## Ag2ZnI4 [I-42m]
r2SCAN+rVV10 shifted to the HSE06 gap results
n(0): 2.12
ε∞: 4.49
refractive index at 589 nm: 2.21
double refraction at long wavelengths: 0.001
birefringence at 589 nm: 0.002
Abbe no.: 16

## Ba2BiCoO6 [I4/mmm]
r2SCAN+U shifted to the HSE06 gap results
n(0): 2.52
ε∞: 6.35
refractive index at 589 nm: 3.05
double refraction at long wavelengths: 0.085
birefringence at 589 nm: 0.494
E_onset (direct absorption, α = 1/μm): 1.53 eV

## cubic antiperovskite Mg₃SbN
r2SCAN shifted to the HSE06 gap results
n(0): 3.18
ε∞: 10.1
refractive index at 589 nm: 3.64
E_onset (direct absorption, α = 1/μm): 1.58 eV
calculated offset of the absorption onset above the band gap: 0.16 eV
E_onset (direct absorption, α = 10/μm): 2.47 eV

## MoNbCa₂O₆ [C2/m]
r2SCAN+U shifted to the HSE06 gap results
n(0): 2.35
ε∞: 5.53
refractive index at 589 nm: 2.65
double refraction at long wavelengths: 0.046
birefringence at 589 nm: 0.124
E_onset (direct absorption, α = 1/μm): 2.44 eV